Computed values

formula, space group, case, theory, result
SrCaW2O8, I-4, -, DFT-PBEsol, "lowest q = 0 optical phonon frequency ν_opt (minus sign if imaginary) 71.35 cm^-1; orientationally averaged electronic relative permittivity ε_r,∞ 3.769; directionally averaged long-wavelength refractive index 1.941; birefringence (n_e − n_o) 0.018"
BaEr4Si5O17, P21/m, -, DFT-r2SCAN, electron m* at 6° relative to [101] 0.46 m_0; effective electron mass in the b direction 0.48 m_0; electron m* at 6° relative to [10−1] 0.49 m_0
bytízite (Cu3SbSe3), -, "neutral point defect V_Cu, Cu-rich chemical potential, lattice site 4c, frac. coords. [0.21, 0.25, 0.05]", DFT-r2SCAN, unrelaxed defect formation energy -0.14 eV
Ba3CaO4, Amm2, -, DFT-r2SCAN, Kurtz–Perry effective second-harmonic generation coefficient d_KP 1.89 pm/V; maximum SHG coefficient d for parallel pump and harmonic polarizations 2.66 pm/V; nonlinear optical Miller delta δ_M 0.087 pm/V